Computed values

Crystal	Symmetry	Method	Result
Ba<sub>4</sub>Mg<sub>2</sub>BiAsSb<sub>2</sub>	Pm, #6	r2SCAN	cell volume V 371.1 Å³; number of formula units Z 1; volume per atom 37.11 Å³
Ta<sub>2</sub>NbW<sub>3</sub>	Pm, #6	LDA	cell volume V (6 atoms) 97.16 Å³
Ta<sub>6</sub>Cr<sub>2</sub>MoCo<sub>3</sub>	Immm, #71	r2SCAN+rVV10	cell volume V 353.5 Å³; number of atoms in the cell 24; volume per atom 14.73 Å³
Co5Cu2Ag7	P4/mmm	PBEsol	cell volume V 192.8 Å³; number of atoms in the cell 14